DFT-r2SCAN predicts that Ba3ScZn4 [P4/mmm] has a Fermi-level density of states of 0.64 per eV per atom. DFT-r2SCAN predicts that LiPdAl2 [Fm-3m] has a Fermi-level density of states of 0.22 per eV per atom. DFT-r2SCAN gives NbV8Al2 [C2/m] a Fermi-level density of states of 0.86 per eV per atom. r2SCAN+rVV10 gives SmGaSb2 [C2221] a Fermi-level density of states of 0.20 per eV per atom. DFT-r2SCAN gives La4Pd3Cu [Pmm2] a Fermi-level density of states of 0.86 per eV per atom. DFT-r2SCAN gives ScHfZr4Ge4 [P4/m] a Fermi-level density of states of 0.64 per eV per atom. DFT-r2SCAN gives YCu2Sn2 [C2/m] a Fermi-level density of states of 0.23 per eV per atom. DFT-r2SCAN gives Sc6PdAu5 [Cmmm] a Fermi-level density of states of 0.59 per eV per atom.